First-principles data

hafnon (hafnium(IV) silicate), complex of a H interstitial defect and a Si-site vacancy (H_{i}–V_{Si}) by r²SCAN (remark: v_Si(-4) may not be converged; v_Si can rearrange into a lower defect) -> pair binding energy (energy released on pairing) for (V_{Si}–H_{i}) (q = -3) formed from V_{Si} (q = -4) + H_{i} (q = +1) 3.85 eV